Calculated properties

We ran r2SCAN with HSE06 band edges on Sb on Sn's site in In2SnO5 (space group Cmcm) (in the growth that favours it most) and found that its formation energy with Fermi level at valence band top (charge +1) is -2.97 eV. We ran r2SCAN+rVV10 on Cs2CaEuBi2 (space group P-4m2) and found that its energy above hull is 1 meV/atom, its cohesive energy is 2.77 eV/atom, its density is 5.28 g/cm³ and its formation energy with spin-orbit coupling is -0.876 eV/atom. When MgAg6Zn (space group P-6m2, #187) is calculated with r²SCAN, the quadrupole coupling size (Zn) is 1.18 MHz and the highest NQR line (Zn) is 0.354 MHz. When τ-manganese aluminum (under uniaxial strain of -0.5% in the [100] direction) is calculated with HISS (remark: doubtful), the lowest optical phonon at the zone centre (negative if imaginary) is 221.2 cm⁻¹. We ran MACE-MPA-0 (machine-learned potential) on Ga at the Si position in δ-FeAl3Si2 (space group Pbcn, #60) (sublattice concentration 1/8) and found that its substitution energy is 0.06 eV. We ran r²SCAN on Ba3Lu2O7 (space group I4/mmm, #139) and found that its density is 7.24 g/cm³, its energy above competing phases is 71 meV/atom, its cohesive energy is 5.89 eV/atom and its states at Fermi level is 0.33 per eV per atom. We ran HSE06+SOC on monoclinic As2Se3 (space group P21/c) and found that its undoped Seebeck coefficient (best conducting, 900 K) is 550 μV/K, its undoped Seebeck coefficient (second, 900 K) is -490 μV/K and its undoped Seebeck coefficient (third, 900 K) is -558 μV/K. We ran HSEsol on ReNi8 (space group I4/mmm, #139) and found that its density of states within about 0.2 eV of the Fermi level is 0.557 states/eV per atom. When NiMn2SnO6 (space group P1, #1) is calculated with r2SCAN+U, the nearest neighbours (Mn–O) is 1.89 Å, the nearest neighbours (Sn–O) is 2.02 Å and the nearest neighbours (Ni–O) is 2.03 Å. We ran r2SCAN+rVV10 on cubic Nb3Pt(100)/cubic AuZn(100) and found that its work of separation is 3.68 J/m², its shortest distance across is 2.68 Å and its contact potential is -0.65 eV. When ferric phosphate (space group Cmcm, #63) (at T = 600 K) is calculated with r2SCAN+U, the frequency below which heat is carried (50%) is 92 cm-1 and the frequency below which heat is carried (90%) is 277 cm-1. When NiFePa2O8 (space group I-4, #82) is calculated with r2SCAN+U, the site moments (Ni) is -1.98 μB and the site moments (Fe) is 3.85 μB. When Sr7PtGa16Te16Se16 (space group P2) is calculated with HSEsol, the density is 5.35 g/cm³ and the energy above competing phases is 50 meV/atom. When La6P5S (space group C2/m, #12) is calculated with r2SCAN+rVV10, the permittivity at 633 nm (ε1) is 8.6 and the permittivity at 633 nm (ε2) is 6.7. We ran r²SCAN on UNi5 (space group F-43m) and found that its interband ε2 (3 eV) is 17 and its interband ε2 (5 eV) is 9.6. We ran r²SCAN on Sc3Pd3In2Sn (space group Amm2, #38) and found that its colour CIELAB (L*) is 79, its colour CIELAB (a*) is -1, its colour CIELAB (b*) is 8 and its colour CIELAB (C*) is 8. When thallium(I) orthovanadate (space group Imm2, #44) (under uniaxial strain of +0.75% in the [100] direction) is calculated with MN12-SX, the theoretical band gap is 3.39 eV. When AuSeO3 (space group P-1) is calculated with r2SCAN+rVV10, the exfoliation energy is 25.7 meV/Å², the exfoliation energy is 83 meV/atom and the exfoliation energy without relaxing the layer is 31.4 meV/Å². We ran r2SCAN+SOC on hole-type charge carriers in potassium dawsonite (KAl(CO3)(OH)2) and found that its highest power factor over relaxation time (300 K) is 6.9 ×10¹⁰ W/(m K² s), its highest power factor over relaxation time (600 K) is 9.8 ×10¹⁰ W/(m K² s) and its highest power factor over relaxation time (900 K) is 9.1 ×10¹⁰ W/(m K² s). When Ta at the Zr position paired with a vacant O site in m-zirconium dioxide is calculated with r²SCAN, the metastable transition level above valence band (-1/-2) is 4.31 eV and the metastable transition level above valence band (-2/-3) is 4.40 eV. We ran HSE06 on CdZn4S2Se3 (space group I-4m2, #119) and found that its volume is 22.9 Å³/atom. When Mg6InGa6 (space group Immm, #71) is calculated with r²SCAN, the mean Bader basin volume (Mg) is 8.5 Å³, the mean Bader basin volume (In) is 31.9 Å³ and the mean Bader basin volume (Ga) is 28.9 Å³. When ScOBr (space group Pmmn) is calculated with r2SCAN+rVV10 shifted to the HSE06 gap, the refractive index at long wavelengths is 1.94, the electronic permittivity is 3.77, the refractive index at 589 nm is 1.98, the birefringence at long wavelengths is 0.164, the birefringence at 589 nm is 0.187 and the Abbe number is 30. We ran r²SCAN on triclinic WO3 (space group P-1) and found that its electronic permittivity is 5.30, its ionic permittivity is 32.9, its refractive index is 2.30, its birefringence is 0.274, its reflectance below the gap is 0.156 and its electronic polarisability is 7.53 Å³ per formula unit. In experiments on WO3 (P21/c), the electronic permittivity is 5 (300 K), the refractive index is 2.3 and the size of the birefringence is 0.42 (single crystal, 298 K, maximum birefringence, modified Chaulnes method).